DFT results

compound & space group & functional & result \\
\hline
MgZnO2 & Fd-3m & rigid-ion Morse (force field) & unit-cell volume 594.3 Å³; number of formula units Z 16; volume per atom 9.286 Å³ \\
Hf6CrSn2 & P-62m & GGA-PBEsol & unit-cell volume (9 atoms) 183.0 Å³ \\
Ba3Mg2Cu2Sb4 & P-3m1 & SevenNet-l3i5+D3(BJ) (machine-learned potential) & unit-cell volume 326.2 Å³; number of formula units Z 1; volume per atom 29.65 Å³ \\
LiLuNiPb & F-43m & GGA-PBEsol & unit-cell volume 270.5 Å³; number of atoms in the cell 16; volume per atom 16.91 Å³ \\